{"compound": "Nb2VPt", "space_group": "P4_2/mmc, tetragonal", "system": "without spin polarization", "method": "r2SCAN", "remark": "doubtful: it includes the strain energy of another functional's geometry", "energy relative to the solution obtained from ferromagnetic initial spins [meV per V atom]": 59.12}
{"compound": "VNbTaO6", "space_group": "P4_2nm, tetragonal", "system": "AFM stacking of FM (001) layers", "method": "optPBE-vdW", "remark": "doubtful: it includes the strain energy of another functional's geometry", "energy relative to the solution obtained from ferromagnetic initial spins [meV per V atom]": -6.23}
{"compound": "HfVSnS6", "space_group": "P3m1", "system": "no spin", "method": "rev-vdW-DF2", "energy relative to the solution obtained from ferromagnetic initial spins [meV per V atom]": 142.8}